Computed values

crystal  space group  theory  result  measured
SrLaCuTe2Se  Cmcm  r²SCAN+rVV10  hole mass (along a) 0.76 m_e; hole mass (along c) 0.99 m_e; hole mass (along b) 1.1 m_e  -
Ga2TaSbO8  Cmmm  r²SCAN  hole mass (along a) 1.6 m_e; hole mass (along b) 1.8 m_e; hole mass (along c) 1.8 m_e  -
orthorhombic BaCu₂CrS₄  #23  r²SCAN  hole mass (along b) 0.68 m_e; hole mass (along c) 0.80 m_e; hole mass (along a) 1.7 m_e  -
monoclinic Na₅Li₃Ti₂S₈  #15  r²SCAN  hole mass (at 8° from the normal to the bc plane) 1.5 m_e; hole mass (along b) 5.2 m_e; hole mass (at 8° from c) 8.7 m_e  -
monoclinic C₄H₅CdClN₂O₃  #14  r²SCAN+rVV10  hole mass (along a) 48 m_e  -
Ca3BiN  P63/mmc  r²SCAN+rVV10  hole mass (in the ab plane) 0.48 m_e; hole mass (along c) 0.10 m_e  -
monoclinic C₁₄H₁₁NO₄  #15  r²SCAN+rVV10  hole mass (at 8° from c) 1.6 m_e; hole mass (at 8° from the normal to the bc plane) 11 m_e; hole mass (along b) 24 m_e  -
monoclinic PtSnF₆  #12  r²SCAN+rVV10  hole mass (at 18° from the normal to the bc plane) 6.2 m_e; hole mass (at 18° from c) 20 m_e; hole mass (along b) 24 m_e  -
triclinic C₃₀H₂₂N₄O₈  #2  r²SCAN+rVV10  hole mass (at 5° from a) 10 m_e; hole mass (at 19° from the normal to the ab plane) 21 m_e  -
tetragonal ZnO  #108  r²SCAN  hole mass (in the ab plane) 2.7 m_e; hole mass (along c) 0.74 m_e  ZnO (P63mc): hole mass = 0.59 m_e (in the basal plane, polaron mass); ZnO (wurtzite, P63mc): hole mass = 0.59 m_e (along c, B valence band)
hexagonal Rb₄K₂BiSb  #187  r²SCAN+rVV10  hole mass (in the ab plane) 2.6 m_e; hole mass (along c) 6.0 m_e  -
KNa3Cl4  Cmmm  r²SCAN+rVV10  hole mass (along a) 3.1 m_e; hole mass (along c) 3.9 m_e; hole mass (along b) 4.0 m_e  -
monoclinic Sr₂YFe₂GaO₇  #9  r²SCAN+U  hole mass (along b) 4.2 m_e; hole mass (along c) 4.4 m_e  -
rhombohedral Cs₂B₁₂Br₁₂  #148  r²SCAN+rVV10  hole mass (in the ab plane) 2.7 m_e; hole mass (along c) 1.6 m_e  -
orthorhombic Ba₅Nb₂O₁₀  #36  r²SCAN  hole mass (along c) 9.6 m_e  -
triclinic Fe₇O₂F₁₄  #2  r²SCAN+U  hole mass (at 7° from a) 37 m_e  -